1. K2AgAsCl6 in Fm-3m: HSE06 hybrid DFT cell volume per atom 27.7 Å^3/atom
2. Ca2Pt3 in R-3m: r2SCAN meta-GGA D_calc 10.52 g cm⁻³, cohesive energy E_c 5.10 eV/atom, total DOS at the Fermi energy 0.578 per eV per atom
3. K2Na3IO6 in C2/m: r2SCAN+rVV10 calculated minimum direct energy gap 3.14 eV
4. Li2Pb2Te3 in P-3m1: HSE06 hybrid DFT calculated minimum direct energy gap 1.72 eV
5. Sr4MnO5 in Pmn21: r2SCAN+U D_calc 4.95 g cm⁻³, ΔE vs. competing phases 20 meV/atom
6. VRe2 in P-3m1: r2SCAN, from the Fermi surface ⟨ħω_p⟩ 7.66 eV
7. Sc2BeSi3 in P6/mmm: r2SCAN meta-GGA D_calc 3.23 g cm⁻³, cohesive energy E_c 4.89 eV/atom, total DOS at the Fermi energy 0.18 per eV per atom
8. double perovskite Ba2YUO6: r2SCAN+U maximum local magnetic moment 0.89 μB, saturation magnetization 0.00 T, FM stabilisation energy against the most favourable competing order -1 meV per magnetic atom